| formula | space group | method | volume [Å3/atom] |
|---|---|---|---|
| Fe3Ir8 | C2/m | PBEsol | 13 |